Simulation summary

Q: What does r2SCAN+rVV10 give for LiMnO4 (P21/c)?
A: The magnetic moment per formula unit is 0.00 μB.

Q: What does PBE+U give for La2MnNiO6 (P21/c)?
A: The net magnetic moment is 5.0 μB per formula unit.

Task: estimate the PBE result for sulvanite TaCu3S4.
Answer: magnetic moment 0.00 μB per formula unit

Q: What does HSE06 give for Pt5Fe4 (No. 139)?
A: The total magnetization per formula unit is 16.00 μB.

Task: estimate the r2SCAN result for VMnBC (Cmcm).
Answer: net magnetisation 0.00 μB per formula unit

Task: estimate the HSE06+D3 result for C2N2S (No. 61).
Answer: total magnetic moment 0.00 μB/formula unit

Q: What does r2SCAN+U give for FeBiCaO4 (No. 19)?
A: The net magnetic moment is 0.00 μB per formula unit.

Q: What does r2SCAN+rVV10 give for Sn3O2F2 (Cmc21)?
A: The net magnetic moment is 0.00 μB per formula unit.

Task: estimate the LDA result for Pd3Np (No. 194) (remark: another spin order may be lower).
Answer: magnetic moment 3.29 μB/formula unit

Q: What does r2SCAN give for FeRuCa3O6 (No. 167) (remark: another spin order may be lower)?
A: The net magnetic moment is 6.00 μB/formula unit.

Q: What does r2SCAN give for Ni4MoP (No. 129) (remark: the magnetic order is undecided)?
A: The total magnetic moment per formula unit is 1.15 μB.

Task: estimate the r2SCAN result for V4Y3GdO16 (No. 21) (remark: the magnetic order is undecided).
Answer: net moment per formula unit 7.00 μB

Q: What does PBEsol give for B19 IrW?
A: The net moment per formula unit is 0.00 μB.

Q: What does r2SCAN give for AlCuSi2P4 (No. 82)?
A: The magnetic moment is 0.00 μB per formula unit.

Task: estimate the HSE06 result for MoVNbHfO8 (No. 47) (remark: another spin order may be lower).
Answer: magnetic moment per formula unit 3.99 μB

Q: What does HSE06 give for Li2SrCaF6 (R32)?
A: The total magnetic moment is 0.00 μB/formula unit.

Q: What does r2SCAN give for AuPtRhMn (No. 47)?
A: The magnetic moment is 0.00 μB/formula unit.

Task: estimate the r2SCAN result for SrLiH3 (No. 164).
Answer: magnetic moment per formula unit 0.00 μB

Q: What does r2SCAN give for Sn3GaBa2H (No. 156)?
A: The magnetic moment per formula unit is 0.00 μB.

Task: estimate the r2SCAN result for RuY2O5 (No. 194).
Answer: magnetic moment per formula unit 0.00 μB

Task: estimate the r2SCAN+rVV10 result for HfMnCu2S4 (No. 6).
Answer: total spin moment per formula unit 0.00 μB

Q: What does r2SCAN give for Ir8Rh2Co (No. 12)?
A: The magnetic moment is 0.00 μB/formula unit.

Task: estimate the r2SCAN result for Mn6Ir2N (I4/mmm) (remark: the magnetic order is undecided).
Answer: magnetic moment 0.56 μB/formula unit

Q: What does r2SCANh give for AlZnSbTe (No. 160)?
A: The magnetic moment is 0.00 μB per formula unit.

Q: What does r2SCAN give for Ag3Pd4Mn (No. 139)?
A: The total magnetic moment per formula unit is 4.74 μB.

Task: estimate the r2SCAN+rVV10 result for Mn13Ge2 (No. 2).
Answer: total magnetic moment 0.00 μB/formula unit

Task: estimate the r2SCAN result for InTiB (No. 187).
Answer: net moment per formula unit 0.00 μB

Task: estimate the r2SCAN+U result for AgUF6 (P42/mcm).
Answer: total spin moment 0.00 μB per formula unit

Task: estimate the HSE06 result for BiMnLaO6 (No. 149) (remark: not the ground state).
Answer: magnetic moment 3.00 μB/formula unit

Q: What does r2SCAN+rVV10 give for 2H-WSe2 (P63/mmc)?
A: The total spin moment is 0.00 μB/formula unit.

Q: What does r2SCAN give for AlTcSi (No. 43)?
A: The magnetic moment is 0.00 μB/formula unit.

Q: What does r2SCAN give for NiMn2Na3P3 (No. 67)?
A: The magnetic moment per formula unit is 0.00 μB.